Computed values

Compound, Symmetry, Case, Method, Result, expt.
tetragonal Bi₂ClGdO₄, "P4/mmm, No. 123", -, r2SCAN, pressure coefficient of the band gap dE_g/dP -34.3 meV/GPa; calculated volumetric deformation potential of the energy gap 2.35 eV; calculated change in the smallest direct energy gap per unit volumetric strain 2.35 eV; volume scaling exponent of the magnetic moment 0.01; bulk modulus −V(∂P/∂V) 68.5 GPa, -
monoclinic Ca₂O₈SnTi₂, "C2/m, No. 12", -, r2SCAN, Pugh's ratio B/G 2.99; speed of longitudinal sound waves 6.74 km/s; transverse acoustic velocity 3.24 km/s; vm 3.65 km/s; Debye temperature (ΘD) 463 K; minimum lattice contribution to the thermal conductivity 1.3 W/(m K), -
hexagonal AuPdRhZn₃Zr₃, "P6̄, No. 174", -, r2SCAN, DOS at the Fermi level (SOC included) 0.52 per eV per atom, -
monoclinic As₂InRbSn, "C2/m, No. 12", -, r²SCAN+rVV10, distance between the nearest indium and arsenic atoms 2.64 Å; distance between the nearest tin and arsenic atoms 2.70 Å; distance between the nearest rubidium and arsenic atoms 3.46 Å, -
rhombohedral PS₄Se₃Y₈, "R3̄m, No. 166", -, r2SCAN, 11 component of the elastic stiffness tensor in Voigt notation 150 GPa; 12 component of the elastic stiffness tensor in Voigt notation 49.7 GPa; 13 component of the elastic stiffness tensor in Voigt notation 68.3 GPa; 33 component of the elastic stiffness tensor in Voigt notation 134 GPa; 44 component of the elastic stiffness tensor in Voigt notation 72.7 GPa; 14 component of the elastic stiffness tensor in Voigt notation -29.7 GPa, -
hexagonal CoLaP, "P6₃/mmc, No. 194", -, r2SCAN, ρ × λ (worst axis) 80.6 ×10⁻¹⁶ Ω m², -
Eu2O2(CN2), P-3m1, 151Eu Mössbauer spectrum, r2SCAN, europium isomer shift referenced to EuF₃ 1.7 mm/s, -
tetragonal RhTa₄W, "P4/mmm, No. 123", -, r2SCAN, "L* 82; a* 1; CIELAB b* (+ yellow, − blue) 6; CIE 1976 a,b chroma 6", -
LiTlNd2Mo4O16, C2/c, "Mo vacancy, site 8f at 0.01 0.25 0.65", r²SCAN with HSE06 band edges, number of unpaired electrons (q = +1) 1; number of unpaired electrons (q = 0) 0.00; number of unpaired electrons (q = -1) 1; number of unpaired electrons (q = -2) 2; number of unpaired electrons (q = -3) 1; number of unpaired electrons (q = -4) 0.00, -
monoclinic Br₄CsSTa, "C2, No. 5", -, r²SCAN+rVV10, calculated minimum direct energy gap 2.52 eV; calculated band gap including spin-orbit coupling 2.30 eV, -
trigonal Al₂NP, "P3m1, No. 156", +1% isotropic strain within the (0001) plane, r2SCAN, "strain energy 2.008 meV per atom; average in-plane normal stress (+ tensile, − compressive) 2.199 GPa", -
monoclinic lanthanum oxysulfate, "C2/c, No. 15", -, PBE0, Debye temperature (ΘD) 380 K, "Debye temperature 360 K (powder, calorimetric, common value for Y, La and Eu compounds, +/-50 K, heat-pulse calorimetry)"
trigonal AsHgN, "P3m1, No. 156", -, r2SCAN, density of states within about 0.2 eV of the Fermi energy 0.262 states/eV per atom; Fermi-surface average of vF 4.099 10⁵ m/s, -
BaCu4As2, R-3m, "+1.6% biaxial strain in the (0001) plane, other dimensions held", LDA, density of states within about 0.2 eV of the Fermi energy 0.221 states/eV per atom, -
tetragonal As₂ClNdO₄, "P4/mmm, No. 123", -, PBEsol, formation energy per atom -1.8 eV/atom, -
orthorhombic Mo₂Si₄TaTi, "Pmm2, No. 25", uniaxially strained by -1.5% along [010], HISS, calculated band gap Eg 0.0 eV, -